Task: estimate the r2SCAN+U result for RaMn(AsO4)2 in C2/m.
Answer: As–O nearest-neighbor distance 1.66 Å, Mn–O nearest-neighbor distance 1.86 Å and Ra–O nearest-neighbor distance 2.84 Å

Q: What does DFT-r2SCAN give for SrTaF7 in P2_1/m?
A: The Ta–F nearest-neighbor distance is 1.91 Å and the Sr–F nearest-neighbor distance is 2.48 Å.